Simulation summary

- Pd-Ga-Sn compound PdGaSn (space group F4̄3m, no. 216): r²SCAN nearest-neighbour bond length d(Pd–Ga) 2.69 Å, nearest-neighbour bond length d(Pd–Sn) 2.69 Å
- barium platinum zinc arsenide (Ba₂Pt₆ZnAs) (space group C2/m, no. 12): r²SCAN nearest-neighbour bond length d(Pt–As) 2.45 Å, nearest-neighbour bond length d(Pt–Zn) 2.57 Å, nearest-neighbour bond length d(Ba–Pt) 3.20 Å
- C₂₆H₃₂N₄NiO₄P₂S₄ (space group P1̄, no. 2): r2SCAN+rVV10 nearest-neighbour bond length d(N–H) 1.01 Å, nearest-neighbour bond length d(H–C) 1.08 Å, nearest-neighbour bond length d(N–C) 1.34 Å, nearest-neighbour bond length d(C–O) 1.36 Å, shortest C–C bond length 1.37 Å, nearest-neighbour bond length d(P–O) 1.61 Å
- Mn₆O₅F₇ (space group Amm2, no. 38): r2SCAN+U nearest-neighbour bond length d(Mn–O) 1.83 Å, nearest-neighbour bond length d(Mn–F) 1.98 Å
- Zn2Ti3O8 (space group P63mc): r²SCAN nearest-neighbour bond length d(Ti–O) 1.91 Å, nearest-neighbour bond length d(Zn–O) 1.95 Å
- chromium titanium oxide (Cr₂TiO₅) (space group C2/c, no. 15): r2SCAN+U nearest-neighbour bond length d(Cr–O) 1.91 Å, nearest-neighbour bond length d(Ti–O) 1.91 Å
- potassium praseodymium samarium oxide (K₃Pr₂SmO₆) (space group C2/m, no. 12): r²SCAN nearest-neighbour bond length d(Sm–O) 2.38 Å, nearest-neighbour bond length d(Pr–O) 2.44 Å, nearest-neighbour bond length d(K–O) 2.81 Å
- C₇H₈AgN₃O₄ (space group P1̄, no. 2): r2SCAN+rVV10 nearest-neighbour bond length d(N–H) 1.01 Å, nearest-neighbour bond length d(C–H) 1.08 Å, nearest-neighbour bond length d(O–N) 1.24 Å, nearest-neighbour bond length d(C–O) 1.26 Å, nearest-neighbour bond length d(C–N) 1.34 Å, shortest C–C bond length 1.37 Å
- ordered Cs₀.₂₅Na₀.₇₅PbCl₃ (space group Im3̄, no. 204): r2SCAN+rVV10 nearest-neighbour bond length d(Na–Cl) 2.73 Å, nearest-neighbour bond length d(Pb–Cl) 2.86 Å, nearest-neighbour bond length d(Cs–Cl) 3.80 Å
- Ta-V-Pd-Au compound TaVPdAu (space group P4mm, no. 99): r²SCAN nearest-neighbour bond length d(Ta–Pd) 2.71 Å, nearest-neighbour bond length d(V–Au) 2.72 Å
- NaUSiO5 (space group C2/c): r2SCAN+U nearest-neighbour bond length d(Si–O) 1.63 Å, nearest-neighbour bond length d(U–O) 2.10 Å, nearest-neighbour bond length d(Na–O) 2.28 Å
- europium tin sulfide (Eu₂SnS₄) (space group Pbam, no. 55): r²SCAN nearest-neighbour bond length d(Sn–S) 2.54 Å, nearest-neighbour bond length d(Eu–S) 2.89 Å
- C₁₃H₁₃NOS (space group Pc, no. 7): r2SCAN+rVV10 nearest-neighbour bond length d(H–O) 1.01 Å, nearest-neighbour bond length d(H–N) 1.02 Å, nearest-neighbour bond length d(C–H) 1.08 Å, nearest-neighbour bond length d(C–O) 1.36 Å, shortest C–C bond length 1.39 Å, nearest-neighbour bond length d(C–S) 1.77 Å
- La₆Bi₂SbSe₃ (space group C2/m, no. 12): r2SCAN+rVV10 nearest-neighbour bond length d(La–Se) 3.10 Å, nearest-neighbour bond length d(La–Sb) 3.21 Å, nearest-neighbour bond length d(La–Bi) 3.24 Å
- indium hafnium sulfide (InHf₄S₈) (space group R3̄m, no. 166): r2SCAN+rVV10 nearest-neighbour bond length d(Hf–S) 2.54 Å, nearest-neighbour bond length d(In–S) 3.03 Å
- sodium cerium neptunium telluride (Na₃Ce₂NpTe₆) (space group C2/m, no. 12): r2SCAN+rVV10 nearest-neighbour bond length d(Np–Te) 3.17 Å, nearest-neighbour bond length d(Ce–Te) 3.19 Å, nearest-neighbour bond length d(Na–Te) 3.24 Å
- AgAu14Ge (space group Amm2): r²SCAN nearest-neighbour bond length d(Au–Ge) 2.87 Å, nearest-neighbour bond length d(Ag–Au) 2.89 Å, shortest Au–Au bond length 2.90 Å
- U2RuGa8 (space group P4/mmm): r²SCAN nearest-neighbour bond length d(Ru–Ga) 2.53 Å, shortest Ga–Ga bond length 2.69 Å, nearest-neighbour bond length d(U–Ga) 2.99 Å
- Ba-Ag-Au compound Ba₇Ag₄Au (space group Cm, no. 8): r²SCAN nearest-neighbour bond length d(Ba–Au) 3.28 Å, nearest-neighbour bond length d(Ba–Ag) 3.33 Å
- KPbLaCl6 (space group P42nm): r2SCAN+rVV10 nearest-neighbour bond length d(La–Cl) 2.80 Å, nearest-neighbour bond length d(Pb–Cl) 2.88 Å, nearest-neighbour bond length d(K–Cl) 3.01 Å
- Ni-Pd-Pt compound Ni₄Pd₃Pt (space group I4/mmm, no. 139): r²SCAN nearest-neighbour bond length d(Ni–Pd) 2.61 Å, nearest-neighbour bond length d(Ni–Pt) 2.61 Å
- (NH₄)₂Fe₃(P₂O₇)₂·2H₂O (space group P2₁/c, no. 14): r2SCAN+U+rVV10 nearest-neighbour bond length d(H–O) 0.98 Å, nearest-neighbour bond length d(N–H) 1.02 Å, nearest-neighbour bond length d(P–O) 1.51 Å, nearest-neighbour bond length d(Fe–O) 2.07 Å
- strontium gallium germanide (Sr₃Ga₂Ge₂) (space group Immm, no. 71): r²SCAN shortest Ga–Ga bond length 2.44 Å, nearest-neighbour bond length d(Ga–Ge) 2.55 Å, nearest-neighbour bond length d(Sr–Ga) 3.29 Å
- CoNi2Zn (space group Cmmm): r²SCAN nearest-neighbour bond length d(Co–Ni) 2.49 Å, nearest-neighbour bond length d(Ni–Zn) 2.49 Å
- Th-Pt-Pb compound ThPtPb (space group F4̄3m, no. 216): r²SCAN nearest-neighbour bond length d(Pt–Pb) 2.97 Å, nearest-neighbour bond length d(Th–Pt) 2.97 Å
- lanthanum thulium sulfide (LaTmS₃) (space group Pnma, no. 62): r²SCAN nearest-neighbour bond length d(Tm–S) 2.60 Å, nearest-neighbour bond length d(La–S) 2.86 Å
- Rh-Ir-Cu compound Rh₂IrCu (space group P4/mmm, no. 123): r²SCAN nearest-neighbour bond length d(Rh–Cu) 2.62 Å, nearest-neighbour bond length d(Rh–Ir) 2.66 Å
- cubic Mn-I boracite (Mn₃B₇O₁₃I): r2SCAN+U nearest-neighbour bond length d(B–O) 1.44 Å, nearest-neighbour bond length d(Mn–O) 2.13 Å, nearest-neighbour bond length d(Mn–I) 3.08 Å
- potassium lanthanum cerium sulfide (K₃LaCe₂S₆) (space group C2/m, no. 12): r2SCAN+rVV10 nearest-neighbour bond length d(Ce–S) 2.88 Å, nearest-neighbour bond length d(La–S) 2.90 Å, nearest-neighbour bond length d(K–S) 3.21 Å
- Hf6MoPd (space group I4/mmm): r²SCAN nearest-neighbour bond length d(Hf–Mo) 2.85 Å, nearest-neighbour bond length d(Hf–Pd) 2.85 Å, shortest Hf–Hf bond length 3.06 Å
- Ti7Zn3 (space group C2/m): r²SCAN shortest Ti–Ti bond length 2.71 Å, shortest Zn–Zn bond length 2.71 Å, nearest-neighbour bond length d(Ti–Zn) 2.81 Å
- silver selenide (AgSe₂) (space group C2/m, no. 12): r2SCAN+rVV10 shortest Se–Se bond length 2.31 Å, nearest-neighbour bond length d(Ag–Se) 2.66 Å